Computed values

Task: estimate the r²SCAN+SOC result for the LiLaGe2(001) surface (Pnma) (10.8 Å thick layer).
Answer: density of states within about 0.2 eV of the Fermi level 0.188 states/eV per atom

Q: What does HSE06 give for Ca2Zn4AlSi3 (C222) (remark: doubtful)?
A: The density of states within about 0.2 eV of the Fermi level is 0.176 states/eV per atom.

Q: What does rVV10 give for a sheet of NbFeS5 (P21/m) (2 layers)?
A: The density of states within about 0.2 eV of the Fermi level is 0.443 states/eV per atom, the spin polarisation near the Fermi level is -60.71 % and the largest spin moment on one atom is 1.405 μB.

Task: estimate the HISS result for MoP2 (C2/m).
Answer: density of states within about 0.2 eV of the Fermi level 0.112 states/eV per atom, shear modulus (Hill average) 146.7 GPa, Young's modulus (Hill average) 358.4 GPa, Poisson's ratio (Hill average) 0.222, longitudinal speed of sound in a polycrystal 8.138 km/s and transverse speed of sound in a polycrystal 4.867 km/s

Task: estimate the SOGGA result for NbCu3 (I4/mmm).
Answer: density of states within about 0.2 eV of the Fermi level 0.363 states/eV per atom and mean Fermi velocity 4.105 10⁵ m/s

Q: What does optB88-vdW give for SrPd4Ag (F-43m)?
A: The density of states within about 0.2 eV of the Fermi level is 0.652 states/eV per atom.

Q: What does r²SCAN+rVV10 give for Ir3Si2 (P-3m1) (biaxially strained by +1% in the (0001) plane)?
A: The density of states within about 0.2 eV of the Fermi level is 0.194 states/eV per atom.

Q: What does mTASK give for Ti2N2Se (P-3m1) (same cell size and shape as Zr2N2Se)?
A: The density of states within about 0.2 eV of the Fermi level is 0.186 states/eV per atom.

Task: estimate the r2SCAN result for Na2Zn2GeSn (P-6m2) (remark: doubtful).
Answer: density of states within about 0.2 eV of the Fermi level 0.372 states/eV per atom

Q: What does optB88-vdW give for MnTe3 (P21/m)?
A: The density of states within about 0.2 eV of the Fermi level is 0.515 states/eV per atom, the spin polarisation near the Fermi level is 27.92 % and the largest spin moment on one atom is 2.850 μB.

Q: What does LDA give for TiPtSi2 (Pmmm) (uniaxial strain ∥ [010]: -2%)?
A: The density of states within about 0.2 eV of the Fermi level is 0.542 states/eV per atom and the mean Fermi velocity is 4.823 10⁵ m/s.

Q: What does LDA (VWN) give for ScZrBi (I4/mmm) (biaxially strained by -4.5% in the (110) plane)?
A: The density of states within about 0.2 eV of the Fermi level is 1.028 states/eV per atom.

Q: What does HSE06 give for Sc2S (P-3m1)?
A: The density of states within about 0.2 eV of the Fermi level is 0.795 states/eV per atom and the mean Fermi velocity is 3.147 10⁵ m/s.

Q: What does PBEsol give for TaW2C (Cmmm)?
A: The density of states within about 0.2 eV of the Fermi level is 0.632 states/eV per atom and the mean Fermi velocity is 3.531 10⁵ m/s.

Q: What does PBEsol give for Cr3Co7 (C2/m)?
A: The density of states within about 0.2 eV of the Fermi level is 1.319 states/eV per atom.

Task: estimate the vdW-DF3-opt2 result for L12 AuCu3 (shear strain of +1.2% between the [001] and [110] directions).
Answer: density of states within about 0.2 eV of the Fermi level 0.299 states/eV per atom, mean Fermi velocity 8.556 10⁵ m/s, energy relative to the unstrained cell 0.223 meV/atom and shear stress 0.681 GPa